Calculated properties

ordered Hf0.5Zr0.5O2 (Pc), oxygen–hafnium divacancy, ordered arrangement of the alloy atoms by hybrid DFT (HSE06) (remark: the host may rearrange around v_Hf–v_O(+2); a lower state of v_Hf–v_O(+2) may be missing; v_Hf(0) can rearrange into a lower defect; the host may rearrange around v_Hf(0); v_Hf can rearrange into a lower defect) => binding energy of the complex (V_Hf× + V_O•• → (V_Hf-V_O)••, positive = bound) 1.43 eV
cubic Fr2NaPuCl6 (Fm-3m) by r2SCAN+U => electric field gradient V_zz at Cl 3.57 ×10²¹ V/m², EFG asymmetry parameter η at the Cl site 0.03, modulus of the chlorine nuclear quadrupole coupling e²Qq/h 7.06 MHz, highest ν_NQR(Cl) 3.53 MHz
rhombohedral TaSe (R-3m) by r2SCAN+rVV10 => electric field gradient V_zz at Ta -23.6 ×10²¹ V/m², EFG asymmetry parameter η at the Ta site 0.00, modulus of the tantalum nuclear quadrupole coupling e²Qq/h 1813 MHz, highest ν_NQR(Ta) 388 MHz, electric field gradient V_zz at Se -4.94 ×10²¹ V/m², EFG asymmetry parameter η at the Se site 0.00
tetragonal Cs3MoF6 (I4/mmm) by hybrid DFT (HSE06) => calculated lowest direct bandgap 3.01 eV
tetragonal Nb3B2 (P4/mbm) by DFT (r2SCAN) => Tc with μ* = 0.10 0.00 K, Tc with μ* = 0.16 0.00 K
BaHBr (P4/nmm) by r2SCAN+rVV10 => ρ 4.85 g cm⁻³, energy above the lowest-energy combination of other phases -50 meV atom⁻¹, cohesive energy (E_coh) 3.71 eV/atom; vs observed: density 4.69 g/cm³ (PbFCl type)
orthorhombic Zr6AlC4 (Cmcm) by DFT (r2SCAN) => mean atoms-in-molecules (AIM) charge on Zr 1.65 e, mean atoms-in-molecules (AIM) charge on Al -1.45 e, mean atoms-in-molecules (AIM) charge on C -2.11 e
Pt5GaAl2 (Pbam) by DFT (r2SCAN) => reflectance at a wavelength of 450 nm 54 %, reflectance at a wavelength of 550 nm 59 %, reflectance at a wavelength of 633 nm 61 %, reflectance at a wavelength of 650 nm 61 %
orthorhombic Ce2BiCuS5 (Pnma) by DFT (r2SCAN) => effective density of states for holes at T = 300 K 2.9e+20 cm⁻³, E(VB) − E(VB−1) in the spin channel of the valence-band maximum 0.00 eV, splitting between the highest spin-up and highest spin-down valence states 0.46 eV
Zr4CN (Cmmm), +2% biaxial strain in the (010) plane by DFT-PBEsol (remark: without LO-TO splitting) => highest-frequency Γ mode without LO–TO splitting 589 cm^-1
monoclinic MnPd6Sb2 (C2/m) by DFT (r2SCAN) => elastic constant C11 182 GPa, elastic constant C12 120 GPa, elastic constant C13 117 GPa, elastic constant C22 164 GPa, elastic constant C23 114 GPa, elastic constant C33 211 GPa
LiTaTeO6 (R3), at 600 K by DFT (r2SCAN) => lattice heat conductivity 6.3 W/mK, κ_L (isotopically pure) 6.4 W/mK, polycrystalline lattice thermal conductivity (100 nm grain size) 5.0 W/mK, lattice component of thermal diffusivity 1.9 mm²/s, isochoric heat capacity per unit volume 3.34 MJ/(m³ K), heat-capacity-weighted anharmonic phonon linewidth as a percentage of frequency 3.9
orthorhombic Cd2ZrO4 (Imma) by DFT-PBEsol => ΔE_f -2.05 eV/atom
wurtzite zinc monoxide (P6_3mc), migration of the Ca_Zn–V_Zn pair, q=-2 by hybrid DFT (HSE06) => ΔE_m for migration in the (0 0 1) plane 1.22 eV, highest transition-state energy among solute hops 0.36 eV
monoclinic La4Rh2Ag5 (P2/m) by DFT (r2SCAN) => Fermi-level DOS projected onto La 5d orbitals (per eV per La atom) 0.76, Fermi-level DOS projected onto La 4f orbitals (per eV per La atom) 0.060, Fermi-level DOS projected onto Rh 4d orbitals (per eV per Rh atom) 0.20, Fermi-level DOS projected onto Ag 4d orbitals (per eV per Ag atom) 0.034
monoclinic C8H4Cl2O2 (C2/c) by HSE06+D3(BJ) => calculated E_g^dir 5.056 eV